Computed values

Pd₂Se₃ in R3̄m / SevenNet-l3i5 (machine-learned potential) (remark: doubtful: it includes the strain energy of another functional's geometry) / formation energy: -0.27 eV/atom
BaLuIn₂ in P4/mmm / DFT-r2SCAN / density of states within about 0.2 eV of the Fermi level: 0.653 states/eV per atom / mean Fermi velocity: 5.056 10⁵ m/s
Ba₃MoO₆ in R3̄ / DFT-r2SCAN / mean on site force constant (Ba): 108 N/m / mean on site force constant (Mo): 474 N/m / mean on site force constant (O): 150 N/m
Ca₂YSe₃ in P3̄m1, wavelength: 633, thickness: 10 / PBEsol, for the best-conducting or the mean polarisation / energy of the lowest plasmon for the best-conducting or the mean polarisation: 1.60 eV / photon energy at which transitions between bands give an ε2 of 1 for the best-conducting or the mean polarisation: 0.85 eV